Calculated properties

The (201) surface plane of BaMg2F6 (barium magnesium fluoride) (Pnma) was studied in r²SCAN, where its surface energy per unit area equals 0.62 J/m².

The (001) surface of Hf3NiSb7 (Pnma) (ending in Sb over HfNiSb, Sb and Sb) was studied in r²SCAN, where its surface energy per unit area equals 0.95 J/m².

Within r²SCAN, the (100) surface plane of Sc4BiS2 (scandium bismuth sulfide) (Cmcm) (Sc4BiS2 termination above Sc4BiS2) is found to have a surface energy per unit area of 1.22 J/m².

The (001) surface plane of SrH4N2 (I41/amd) (13.6 Å slab) was studied in GGA-PBEsol, where its surface energy per unit area equals 0.37 J/m².

Within GGA-PBEsol, the (001) surface plane of NbMoB (niobium molybdenum boride) (Cmcm) is found to have a surface energy per unit area of 3.64 J/m².

The (310) surface plane of PrH3 (praseodymium hydride) (Imm2) was studied in r²SCAN, where its surface energy per unit area equals 0.72 J/m².

Within DFT-LDA, the (101) surface plane of TiZn intermetallic (P4/mmm) (9.0 Å slab) (remark: doubtful: it includes the strain energy of another functional's geometry) is found to have a surface energy per unit area of 2.05 J/m².

Within r²SCAN, the (100) surface plane of ScSe2 (scandium selenide) (C2/m) is found to have a surface energy per unit area of 0.46 J/m².

The (111) surface plane of AgCdSCl (P4/mmm) was studied in r²SCAN (remark: perhaps lowered by a distortion), where its surface energy per unit area equals 0.33 J/m².

Within GAM, the (100) surface plane of ordered CdSe0.8Te0.2 (I-4) (14.6 Å slab) (remark: doubtful: it includes the strain energy of another functional's geometry) is found to have a surface energy per unit area of 0.52 J/m².

The (110) surface plane of YReN3 (yttrium rhenium nitride) (Pnma) was studied in r²SCAN, where its surface energy per unit area equals 1.30 J/m².

The (112) surface plane of BaGe(AsO4)2 (C2/m) was studied in r²SCAN, where its surface energy per unit area equals 0.74 J/m².

Within WC, the (110) surface plane of PuRu intermetallic (Pm-3m) (9.4 Å slab) (remark: doubtful: it includes the strain energy of another functional's geometry) is found to have a surface energy per unit area of 1.30 J/m².

Within r²SCAN, the (31-2) surface of Mn6AlGe (C2/m) is found to have a surface energy per unit area of 1.43 J/m².

Within r²SCAN, the (010) surface plane of SrRhCd2 intermetallic (Cmcm) is found to have a surface energy per unit area of 0.66 J/m².

The (100) surface plane of Sc2Pt2In intermetallic (P4/mbm) (a half-occupied layer of In termination above Pt) was studied in r²SCAN, where its surface energy per unit area equals 1.46 J/m².